Simulation summary

- SrNiPdSn (space group P-6m2): DFT-r2SCAN mass per unit volume 6.723 g cm⁻³, nearest-neighbor distance averaged over all atoms 2.725 Å, unit-cell parameter a 4.479 Å, lattice parameter c 10.56 Å, mean bond length between the Sn site and its 6 nearest neighbours 2.625 Å
- Cs₄S₁₄Ti₃ (space group C2/c, No. 15): r2SCAN+rVV10 mh at 16° to the (100) plane normal 0.48 m_e, valence-band hole effective mass at an angle of 16° to c 7.0 m_e, mh* along b 18 m_e
- MgRhSi (space group P-62m), on the lattice of MgRhGa: TM electronic density of states near the Fermi level (within about 0.2 eV) 0.395 states/eV per atom
- VRu2Zn (space group Fm-3m): DFT-r2SCAN dNN(Ru–Zn) 2.58 Å, dNN(V–Ru) 2.58 Å